Calculated properties

According to DFT-LDA, trigonal CsCaSbBr₆ (space group P312) has a cell volume (9 atoms) of 338.7 Å³.

At the vdW-DF3-opt1 level, trigonal RbPbSbCl₆ (space group P312) shows a unit cell volume (Z = 1) of 299.5 Å³.

At the r2SCAN+rVV10 level, Lu4RuTe2 (space group I4/mcm) shows a unit cell volume of 759.9 Å³, a number of atoms in the cell of 28 and a volume per atom of 27.14 Å³.

According to HSE06 hybrid DFT, orthorhombic AgCu₂Al₂In₂ (space group Amm2) has a unit-cell volume (28 atoms) of 494.2 Å³ and a volume per atom of 17.65 Å³.

At the SCAN+rVV10 level, B1-MoN (space group Fm-3m) shows a unit cell volume of 80.38 Å³ and a number of formula units Z of 4.

According to rev-vdW-DF2, rhombohedral PbTlSeBr (space group R3m) has a cell volume (hexagonal axes) of 393.3 Å³ and a number of atoms in the cell of 12.

According to DFT (PBEsol), rhombohedral Y₃Pd₂Mg₇ (space group R3̄m) has a unit-cell volume (hexagonal axes) of 809.5 Å³ and a number of formula units Z of 3.

At the rVV10 level, monoclinic Sb₄S₃Te₃ (space group P2/m) shows a unit cell volume of 297.5 Å³ and a number of formula units Z of 1.

According to PET-OMat-S (machine-learned potential), orthorhombic Ag₃Ga₃Sn₂ (space group Pmm2) has a unit cell volume of 166.5 Å³ and a number of formula units Z of 1.

At the r2SCAN meta-GGA level, tetragonal Sr₂Ga₇Ge (space group P4̄m2) shows a cell volume of 212.1 Å³ and a number of atoms in the cell of 10.

At the r2SCAN meta-GGA level, hexagonal RhZn₂Al₆ (space group P6̄2m) shows a volume of the conventional unit cell (Z = 1) of 137.0 Å³.

At the SOGGA11 level, orthorhombic Lu₃NbO₇ (space group Pnma) shows a unit cell volume (44 atoms) of 577.2 Å³.

At the HSE06 hybrid DFT level, D019 Ni₃In (remark: doubtful) shows a volume of the conventional unit cell of 105.1 Å³ and a number of atoms in the cell of 8.

According to r2SCAN meta-GGA, cubic La₆Al₂O (space group Fm3̄m) has a volume of the conventional unit cell (36 atoms) of 1036 Å³.

According to MACE-MPA-0 (machine-learned potential), rhombohedral ScBiAl₂O₆ (space group R3) has a unit cell volume (hexagonal axes, Z = 3) of 324.1 Å³.

At the HSE06 hybrid DFT level, zinc-blende BeSe (space group F-43m) shows a cell volume V (Z = 4) of 136.1 Å³.